Computed values

We ran r2SCAN meta-GGA on ordered BaPt2In0.5Ga1.5 (P-4m2) and found that its real part of the relative permittivity at 633 nm is -10 and its imaginary dielectric function ε2(633 nm) is 15.
We ran r2SCAN meta-GGA on V5SiC2 (I4/mcm) and found that its cell volume per atom is 10.6 A^3/atom.
When AuI (gold(I) iodide) (P3_221) is calculated with r2SCAN meta-GGA, the ρ_calc is 7.37 g/cm³, the energy relative to the most stable decomposition products is 64 meV per atom and the cohesive energy is 2.36 eV per atom. In the lab, AuI (P42/ncm) shows a density of 8.25 g/cm³ (293 K, pycnometry) and a cohesive energy of 501 kJ/mol (heats of formation).
We ran r2SCAN+rVV10 shifted to the HSE06 gap on K3Na2SnAs3 (Cmce) and found that its long-wavelength refractive index is 2.64, its high-frequency dielectric constant is 6.99, its n at 589 nm is 3.21, its static electronic birefringence is 0.120, its double refraction for 589 nm light is 0.258 and its threshold energy for direct absorption of 1 per micrometer is 1.47 eV.
We ran r2SCAN meta-GGA on CrCo5Ga4 (P4/mmm) and found that its cell volume per atom is 11.6 A^3/atom.
When the (110) surface plane of LaNbO4 (lanthanum niobate) (Cmc2_1) (7.6 Å thick) is calculated with DFT (PBEsol), the surface ionization potential is 5.86 eV.
We ran r2SCAN meta-GGA on CeCoIn5 (P4/mmm) and found that its interband ε2 at 0.5 eV is 60, its interband ε2 at 0.75 eV is 43, its interband ε2 at 1 eV is 42, its interband ε2 at 1.25 eV is 38, its interband ε2 at 1.5 eV is 34 and its interband ε2 at 2 eV is 28.
We ran r2SCAN meta-GGA on TiCrGe (P-62m) and found that its average imaginary part of the interband relative permittivity (800–2500 nm) is 23.
We ran r2SCAN meta-GGA on SrRh3Si7 (R-3c) and found that its average net Bader charge per Sr atom is 1.32 e, its average net Bader charge per Rh atom is -1.07 e and its average net Bader charge per Si atom is 0.27 e.
We ran SevenNet-l3i5 (machine-learned potential) on LaGaOS2 (Pca2_1) (remark: without LO-TO splitting) and found that its highest-frequency Γ mode without LO–TO splitting is 508 cm^-1.
We ran r2SCAN meta-GGA on the (001) surface of BaZnGa2Si (Imm2) (ending in Ba over Si) and found that its E_vac − EF is 1.83 eV.
When SrCr2O4 (Pmmn) is calculated with r2SCAN+U, the specific heat cv at 298 K is 0.513 J g⁻¹ K⁻¹.
We ran r2SCAN+rVV10 on Cmcm BaPd(010) on C2/c MgGeO3(110) and found that its smallest cross-interface atomic separation is 2.54 Å and its interface dipole is -1.56 eV.
When NaCaNi2H6 (Fm-3m) is calculated with DFT (PBEsol), the modulus of rigidity is 63 GPa and the elastic modulus (E) is 155 GPa.
We ran r2SCAN+rVV10 and PBEsol+U on Ba3V2Se3S4 (P6_3) (remark: signs depend on the cell's orientation) and found that its d14 is -0.5 pC/N, its d15 is -6.0 pC/N, its d31 is -7.8 pC/N and its d33 is 11.7 pC/N.
When Hf2ZnAs (P2_1/m) is calculated with r2SCAN meta-GGA, the As NQCC (absolute value) is 34.5 MHz and the maximum arsenic nuclear quadrupole resonance (NQR) frequency is 18.0 MHz.
When NaPu2F7 (R-3m) is calculated with r2SCAN meta-GGA, the heat of formation is -3.88 eV per atom.
We ran r2SCAN+rVV10 with HSE06 band edges on a film of MoSi2(110) on KMgH3(110) (remark: this method failed a lab check: a barrier's change between two metals on one substrate) and found that its electron Schottky barrier is 1.38 eV and its hole Schottky barrier is 2.24 eV.
When Ni3Ir2P3 (I4/mmm) is calculated with r2SCAN meta-GGA, the heat of formation is -0.48 eV per atom.
We ran r2SCAN meta-GGA on CaIr2GaGe (P4/nmm) (remark: metallic, and in good metals electrons carry most of the heat) and found that its Pugh's ratio B/G is 3.04, its vl is 4.47 km s⁻¹, its shear-wave speed cs is 2.14 km s⁻¹, its average sound speed v_avg is 2.40 km s⁻¹, its θD is 273 K and its minimum lattice thermal conductivity is 0.71 W/mK.
When La2O2S (P63/mmc) (at 600 K) is calculated with r2SCAN meta-GGA, the phonon thermal conductivity (κph) is 4.8 W/mK, the isotope-pure lattice thermal conductivity (LTC) is 4.8 W/mK, the lattice thermal conductivity of a polycrystal with 100 nm grains is 3.4 W/mK, the lattice thermal diffusivity is 2.4 mm²/s, the volumetric specific heat at constant volume is 2.00 MJ/(m³ K) and the specific-heat-weighted anharmonic phonon linewidth in percent of frequency is 3.8.
We ran r2SCAN meta-GGA on Tl2Cu2SnS4 (Ibam) and found that its EFG Vzz (Sn) is 4.56 ×10²¹ V/m², its Sn quadrupolar asymmetry parameter ηQ is 0.14, its EFG Vzz (S) is 10.2 ×10²¹ V/m², its S quadrupolar asymmetry parameter ηQ is 0.46, its S NQCC (absolute value) is 17.2 MHz and its maximum sulfur nuclear quadrupole resonance (NQR) frequency is 8.88 MHz.
When Ti3PdC (C2/m) is calculated with r2SCAN meta-GGA, the heat of formation is -0.64 eV per atom.
We ran HSE06+BSE on Ca3AlGa2Si2NbO14 (C2) and found that its binding energy Eb of the lowest-energy direct exciton is 1.417 eV, its spectral position of the lowest-energy bright exciton is 4.072 eV and its refractive index at 589 nm including excitonic effects is 1.913.